Computed values

## manganosite (MnO)
r²SCAN+U results
magnetic moment per atom: 0.0 Bohr magnetons per atom

## W3MoSe4Te4 (Cm)
MACE-MPA-0+D3(BJ) (machine-learned potential) results
volume per atom: 23 Å^3/atom

## Sc5AgIn4 (P4/mmm)
r²SCAN results
ħω_p (intraband, unscreened): 3.31 eV
minimum unscreened ħω_p over polarizations: 2.79 eV
lowest bulk plasmon energy: 12.52 eV
total solar absorptance of an opaque surface: 45 %
visible light transmittance of a 10 nm film: 27 %
hyperbolic window width: 0.00 eV

## (10-11)-oriented Sr3ZnRhO6 surface (R-3c), Sr-terminated, with O beneath
r²SCAN results
work function φ: 2.9 eV